Mg$_{4}$PtAg$_{2}$ intermetallic (space group R$\bar{3}$m, No. 166); r2SCAN; Re ε$_{r}$ at 633 nm wavelength: -16; Im(ε) at 633 nm: 17
Si$_{0.63}$La$_{0.37}$O$_{x}$N$_{y}$ glass (N/(N+O) = 0.22); r²SCAN+rVV10 (remark: a learned potential made the glass; this method failed its lab check; its conductivities tend to be low); thermal conductivity (Allen-Feldman, 100 K): 0.350 W m-1 K-1; thermal conductivity (Allen-Feldman, 150 K): 0.477 W m-1 K-1; thermal conductivity (Allen-Feldman, 200 K): 0.567 W m-1 K-1; thermal conductivity (Allen-Feldman, 250 K): 0.632 W m-1 K-1; thermal conductivity (Allen-Feldman, 400 K): 0.746 W m-1 K-1; thermal conductivity (Allen-Feldman, 500 K): 0.786 W m-1 K-1
MgNiPt$_{2}$ intermetallic (space group I4/mmm, No. 139); r2SCAN; bare Drude plasma energy: 5.73 eV; minimum unscreened ħω_p over polarizations: 5.38 eV; energy of the lowest plasmon mode: 17.90 eV; −ε$_{1}$/ε$_{2}$ at 633 nm: 0.25; opaque-surface solar absorptance α$_{sol}$: 36 %; VLT (10 nm film): 20 %
ordered AgGaTe$_{1.5}$Se$_{0.5}$ (space group C2, No. 5), point defect Fe$_{\mathrm{Ga}}$; r²SCAN+rVV10 with HSE06 band edges; number of unpaired spins in charge state 0: 5; number of unpaired spins in charge state -1: 4
CsTmZnTe3 (space group Cmcm); r²SCAN+rVV10; first-neighbor distance r(Zn–Te): 2.63 Å; first-neighbor distance r(Tm–Te): 3.04 Å; first-neighbor distance r(Cs–Te): 3.81 Å
NiSiO$_{3}$ (nickel metasilicate) (space group C2/c, No. 15), 600 K; r²SCAN+U; 100 × F$_{cubic}$/F$_{harmonic}$ at classical thermal displacements: 19; percent of heat-carrying phonon scattering due to four-phonon processes: 20; percentage contribution of tunneling to thermal conductivity: 26
Sb$_{2}$CuTe$_{4}$ (space group P3m1, No. 156); r²SCAN+rVV10; formation energy: 0.05 eV per atom
La$_{2}$PdPt$_{3}$Zn$_{4}$ intermetallic (space group P$\bar{4}$m2, No. 115); r2SCAN; mean Bader basin volume V$_{Bader}$ of La: 21.4 Å^3; mean Bader basin volume V$_{Bader}$ of Pd: 19.6 Å^3; mean Bader basin volume V$_{Bader}$ of Pt: 24.9 Å^3; mean Bader basin volume V$_{Bader}$ of Zn: 13.7 Å^3
ordered BeTe$_{0.6}$Se$_{0.4}$ (space group I$\bar{4}$m2, No. 119), point defect Sb$_{\mathrm{Te}}$, Wyck. 2c, x/a = 0, y/b = 0.5, z/c = 0.25; r²SCAN with HSE06 band edges (remark: further charges may be stable); number of unpaired spins in charge state 0: 1; number of unpaired spins in charge state -1: 0.00
RbTiVS4 (space group Cm), (010) surface; r2SCAN; NH$_{3}$ adsorption energy ΔE$_{ads}$ in the molecular state from r2SCAN: -1.01 eV
CrTiO4 (space group P2/c); r²SCAN+U; shear modulus μ: 107 GPa; Young's modulus E: 279 GPa; Poisson ratio: 0.31; density: 4.61 g/cm^3; bulk modulus B: 240 GPa; Ranganathan–Ostoja-Starzewski anisotropy index: 0.32
magnesium palladium antimonide Mg$_{2}$Pd$_{3}$Sb (space group P$\bar{3}$m1, No. 164), ε$_{biax}$ = +2.4% in the (0001) plane; PET-MAD-S 1.6 (machine-learned potential) (remark: without LO-TO splitting); top zone-centre optical mode: 254 cm^-1
UIBr$_{2}$ (space group Cmcm, No. 63); r²SCAN+rVV10 shifted to the HSE06 gap; long-wavelength limit of the optical refractive index n$_{∞}$: 2.23; optical permittivity ε$_{opt}$: 4.99; optical constant n at 589 nm: 2.44; static electronic birefringence: 0.258; Δn at 589 nm: 0.581; E$_{onset}$ (direct absorption, α = 1/μm): 1.71 eV
Ba2CaWO6 (space group Fm-3m), (110) surface, 5.9 Å film; PET-OMAD-S (machine-learned potential); E$_{surf}$: 0.95 J/m2
Ag2V3S6Te (space group P-62m), Zn substituting for Ag, 1 in 6; optB88-vdW; near-Fermi-level density of states (DOS, window half-width ≈ 0.4 eV): 0.383 states/eV per atom
Nb$_{2}$Ru$_{3}$Ni$_{3}$Al$_{4}$ intermetallic (space group P1, No. 1); r2SCAN; a-axis lattice constant: 3.034 Å; b: 6.708 Å; cell length c: 8.465 Å